DFT results

H4CdZnO4 [P2/m] | r2SCAN+D3(BJ) | unit-cell volume: 88.09 Å³ | number of formula units Z: 1
Ga₃Pt₁₂Rh [P4/mmm, tetragonal] | r2SCAN | cell volume V (16 atoms): 239.4 Å³